cubic barium zirconate by r²SCAN+D3 -> volume of the conventional unit cell 73.75 Å³, number of atoms in the cell 5
HfSiC2 [P63mc] by DFT (PBEsol) -> volume of the conventional unit cell 103.4 Å³, number of formula units Z 2
KNaMg2Sb2 [P4mm] by r²SCAN+rVV10 -> volume of the conventional unit cell 176.6 Å³, number of formula units Z 1, volume per atom 29.43 Å³
La2MgO2Se2 [P42/nmc] by r²SCAN+rVV10 -> volume of the conventional unit cell 302.0 Å³, number of atoms in the cell 14
Pb4HgSnSe6 [P-3m1] by DFT (PBE) -> volume of the conventional unit cell (Z = 1) 342.7 Å³, volume per atom 28.56 Å³
Y2Ag3 [I4/mmm] by HSE06 hybrid DFT -> volume of the conventional unit cell (10 atoms) 227.0 Å³
Sc8Ti9InB36 [R-3m] by r2SCAN meta-GGA -> volume of the conventional unit cell (hexagonal axes, 162 atoms) 1507 Å³
δ-tungsten mononitride by r2SCAN meta-GGA -> volume of the conventional unit cell (Z = 1) 20.36 Å³
In2GaAlSe6 [P-6m2] by DFT (PBEsol) -> volume of the conventional unit cell 243.4 Å³, number of atoms in the cell 10
Li3Sr3W2N7 [R-3m] by r2SCAN meta-GGA -> volume of the conventional unit cell (hexagonal axes, 45 atoms) 788.0 Å³
In2Al2As3P [Amm2] by PET-OMAD-S (machine-learned potential) -> volume of the conventional unit cell 395.3 Å³, number of formula units Z 2
α-quartz GeO2 [P3221] by DFT (PBE) -> volume of the conventional unit cell (9 atoms) 129.3 Å³